Ga2AlSbAs2 (P3m1) by PET-OMat-S (machine-learned potential) -> conventional cell volume 154.5 Å³, number of formula units Z 1
CuMgTeF (P4/nmm, tetragonal) by HISS+SOC -> conventional cell volume (8 atoms) 134.2 Å³
ZrSnO4 (Pmmm) by r2SCAN meta-GGA -> conventional cell volume (Z = 2) 150.1 Å³
Br2Ca4PSb (#10) by GGA-PBEsol -> conventional cell volume 227.7 Å³, number of formula units Z 1, volume per atom 28.47 Å³
PbGe$_{2}$Te$_{3}$ (Immm, orthorhombic) by GGA-PBEsol -> conventional cell volume (Z = 2) 339.0 Å³
Ni$_{2}$Pt$_{3}$CoFe$_{2}$ (Pmmm, orthorhombic) by GGA-PBEsol -> conventional cell volume 100.6 Å³, number of formula units Z 1
bcc elemental iron by GGA-PBE -> conventional cell volume (2 atoms) 22.95 Å³
Y$_{5}$Si$_{3}$C (P6$_{3}$/mcm, hexagonal) by r2SCAN meta-GGA -> conventional cell volume (Z = 2) 400.3 Å³
ZrSe$_{4}$ (Cmmm, orthorhombic) by HSE06+D3 -> conventional cell volume (Z = 2) 215.9 Å³
Al$_{7}$InP$_{8}$ (R3m, rhombohedral) by GGA-PBEsol -> conventional cell volume (hexagonal axes, 48 atoms) 1010 Å³
ZnBa$_{4}$ (I4/mmm, tetragonal) by HSE06 hybrid DFT -> conventional cell volume (Z = 2) 537.4 Å³
Mo$_{2}$SSe$_{2}$Te (P3m1, trigonal) by rVV10 -> conventional cell volume 130.4 Å³, number of formula units Z 1
V$_{2}$Ti$_{5}$ (I4/mmm, tetragonal) by PET-OMat-S (machine-learned potential) -> conventional cell volume (Z = 2) 227.7 Å³
Sn$_{3}$Ge$_{2}$ (P$\bar{1}$, triclinic) by r2SCAN meta-GGA -> conventional cell volume 601.0 Å³, number of atoms in the cell 20, volume per atom 30.05 Å³
monoclinic GaAlO$_{3}$ (C2/m, monoclinic) by GGA-PBE -> conventional cell volume 209.2 Å³, number of atoms in the cell 20
cadmoselite (cadmium(II) selenide) by bond-order (force field) -> conventional cell volume (Z = 2) 110.5 Å³